(1 1 0)-oriented C5TaTi4 surface in I4/m, terminated by TiC over TiC and TaC by r2SCAN => surface energy per unit area 2.65 J/m2
(0 1 3)-oriented Hf2Si surface in Fddd by r2SCAN => surface energy per unit area 2.20 J/m2
PtB in I4/mmm, (101) surface, ending in Pt over B by r2SCAN => surface energy per unit area 1.86 J/m2
(2 1 0)-oriented NbRhSi surface in Pnma, terminated by Si over Nb by r2SCAN => surface energy per unit area 2.42 J/m2
(1 0 0)-oriented O4V3 surface in I4/mmm by r2SCAN => surface energy per unit area 1.10 J/m2
(1 0 0)-oriented N2OZr8 surface in C2/m, terminated by a half layer of O over Zr3N by r2SCAN => surface energy per unit area 1.94 J/m2
(1 0 1)-oriented Hg2Sr surface in Imma, terminated by Sr over 2 Hg by r2SCAN => surface energy per unit area 0.77 J/m2
(1 1 0)-oriented A15 GeNb3 surface in Pm-3n by r2SCAN => surface energy per unit area 2.05 J/m2